DFT results

GaAlN2 (P3m1) was studied in DFT-r2SCAN, where its ∂E_g/∂p equals 37.2 meV/GPa, its calculated change in band gap per unit volumetric strain equals -7.60 eV, its calculated direct band gap deformation potential ∂E_g,dir/∂ln V equals -7.60 eV and its incompressibility K equals 205 GPa. Measurements on Al0.5Ga0.5N (alloy, P63mc) find a pressure slope of the gap of 40 meV/GPa.
NiP2F12 (P-1) was studied in r2SCAN+U+rVV10, where its ∂E_g/∂p equals 38.0 meV/GPa, its calculated change in band gap per unit volumetric strain equals -1.14 eV, its calculated direct band gap deformation potential ∂E_g,dir/∂ln V equals -1.07 eV, its logarithmic derivative of the magnetic moment with respect to volume equals -0.01 and its incompressibility K equals 29.9 GPa.
Zn2TeSe (I-42d) was studied in r2SCAN+rVV10, where its ∂E_g/∂p equals 78.6 meV/GPa, its calculated change in band gap per unit volumetric strain equals -4.67 eV, its calculated direct band gap deformation potential ∂E_g,dir/∂ln V equals -4.67 eV and its incompressibility K equals 59.5 GPa. Experiment gives ZnSe0.5Te0.5 (alloy, F-43m) a pressure slope of the gap of 76 meV/GPa.
Within DFT-r2SCAN, GaScZnO4 (Imma) is found to have a ∂E_g/∂p of 30.8 meV/GPa, a calculated change in band gap per unit volumetric strain of -5.44 eV, a calculated direct band gap deformation potential ∂E_g,dir/∂ln V of -5.45 eV and an incompressibility K of 176 GPa.
Tl4Ni7P6O24 (Cm) was studied in r2SCAN+U, where its ∂E_g/∂p equals -6.7 meV/GPa, its calculated change in band gap per unit volumetric strain equals 0.67 eV, its calculated direct band gap deformation potential ∂E_g,dir/∂ln V equals 0.37 eV, its logarithmic derivative of the magnetic moment with respect to volume equals 0.01 and its incompressibility K equals 99.8 GPa.
Within r2SCAN+U, Ta2NiTe2O10 (P-1) is found to have a ∂E_g/∂p of -0.3 meV/GPa, a calculated change in band gap per unit volumetric strain of 0.03 eV, a calculated direct band gap deformation potential ∂E_g,dir/∂ln V of 0.10 eV, a logarithmic derivative of the magnetic moment with respect to volume of 0.00 and an incompressibility K of 73.7 GPa.
Within r2SCAN+U, SrMg2VF8 (Cmmm) is found to have a ∂E_g/∂p of 9.5 meV/GPa, a calculated change in band gap per unit volumetric strain of -0.85 eV, a calculated direct band gap deformation potential ∂E_g,dir/∂ln V of -0.90 eV, a logarithmic derivative of the magnetic moment with respect to volume of 0.01 and an incompressibility K of 89.7 GPa.
Within DFT-r2SCAN, SnCuF5 (C2/c) is found to have a ∂E_g/∂p of 0.4 meV/GPa, a calculated change in band gap per unit volumetric strain of -0.01 eV, a calculated direct band gap deformation potential ∂E_g,dir/∂ln V of -0.08 eV and an incompressibility K of 23.7 GPa.
C14H18N12NiO8 (P-1) was studied in r2SCAN+rVV10, where its ∂E_g/∂p equals -79.5 meV/GPa, its calculated change in band gap per unit volumetric strain equals 1.07 eV, its calculated direct band gap deformation potential ∂E_g,dir/∂ln V equals 1.32 eV and its incompressibility K equals 13.5 GPa.
Within r2SCAN+U, FeRb3O3 (C2/m) is found to have a ∂E_g/∂p of 65.1 meV/GPa, a calculated change in band gap per unit volumetric strain of -2.50 eV, a calculated direct band gap deformation potential ∂E_g,dir/∂ln V of -2.50 eV, a logarithmic derivative of the magnetic moment with respect to volume of 0.04 and an incompressibility K of 38.4 GPa.
HgPb2F6 (Immm) was studied in DFT-r2SCAN, where its ∂E_g/∂p equals -2.5 meV/GPa, its calculated change in band gap per unit volumetric strain equals 0.21 eV, its calculated direct band gap deformation potential ∂E_g,dir/∂ln V equals -1.03 eV and its incompressibility K equals 81.7 GPa.
NbLi3O4 (P2/c) was studied in DFT-r2SCAN, where its ∂E_g/∂p equals 4.5 meV/GPa, its calculated change in band gap per unit volumetric strain equals -0.45 eV, its calculated direct band gap deformation potential ∂E_g,dir/∂ln V equals -0.13 eV and its incompressibility K equals 98.8 GPa.
PrBO3 (Pnma) was studied in DFT-r2SCAN (remark: 4f levels left out), where its ∂E_g/∂p equals 23.2 meV/GPa, its calculated change in band gap per unit volumetric strain equals -2.70 eV, its calculated direct band gap deformation potential ∂E_g,dir/∂ln V equals -2.70 eV and its incompressibility K equals 116 GPa.
CsZnBP2O8 (P-1) was studied in DFT-r2SCAN, where its ∂E_g/∂p equals 100 meV/GPa, its calculated change in band gap per unit volumetric strain equals -3.47 eV, its calculated direct band gap deformation potential ∂E_g,dir/∂ln V equals -3.79 eV and its incompressibility K equals 34.6 GPa.
Within r2SCAN+U, NiSn2F6 (C2/c) is found to have a ∂E_g/∂p of -81.2 meV/GPa, a calculated change in band gap per unit volumetric strain of 2.60 eV, a calculated direct band gap deformation potential ∂E_g,dir/∂ln V of 2.83 eV, a logarithmic derivative of the magnetic moment with respect to volume of 0.00 and an incompressibility K of 32.1 GPa.
Cr2NiS4 (C2/m) was studied in DFT-r2SCAN, where its ∂E_g/∂p equals -31.8 meV/GPa, its calculated change in band gap per unit volumetric strain equals 2.54 eV, its calculated direct band gap deformation potential ∂E_g,dir/∂ln V equals 1.46 eV, its logarithmic derivative of the magnetic moment with respect to volume equals 0.47 and its incompressibility K equals 79.9 GPa.
Within r2SCAN+U, olivine NiLiAsO4 is found to have a ∂E_g/∂p of 1.2 meV/GPa, a calculated change in band gap per unit volumetric strain of -0.13 eV, a calculated direct band gap deformation potential ∂E_g,dir/∂ln V of 0.08 eV, a logarithmic derivative of the magnetic moment with respect to volume of 0.03 and an incompressibility K of 101 GPa.
Al2Cs3F9 (P63/mmc) was studied in DFT-r2SCAN, where its ∂E_g/∂p equals 179 meV/GPa, its calculated change in band gap per unit volumetric strain equals -4.59 eV, its calculated direct band gap deformation potential ∂E_g,dir/∂ln V equals -5.45 eV and its incompressibility K equals 25.6 GPa.
YTiF6 (Immm) was studied in r2SCAN+U, where its ∂E_g/∂p equals -11.8 meV/GPa, its calculated change in band gap per unit volumetric strain equals 1.06 eV, its calculated direct band gap deformation potential ∂E_g,dir/∂ln V equals 0.96 eV, its logarithmic derivative of the magnetic moment with respect to volume equals 0.04 and its incompressibility K equals 89.8 GPa.
Within DFT-r2SCAN, FeGeSe (P21/c) is found to have a ∂E_g/∂p of 5.8 meV/GPa, a calculated change in band gap per unit volumetric strain of -0.74 eV, a calculated direct band gap deformation potential ∂E_g,dir/∂ln V of -0.93 eV and an incompressibility K of 128 GPa.
Within r2SCAN+rVV10, AgBSe2 (P21) is found to have a ∂E_g/∂p of -138 meV/GPa, a calculated change in band gap per unit volumetric strain of 2.69 eV, a calculated direct band gap deformation potential ∂E_g,dir/∂ln V of 2.88 eV and an incompressibility K of 19.5 GPa.